First-principles data

Pt5NiGeSi2 in I-4m2; DFT-PBEsol; cell volume (18 atoms) 273.4 Å³
HfWO4 in P4/nmm; DFT (LDA); cell volume 119.6 Å³; number of formula units Z 2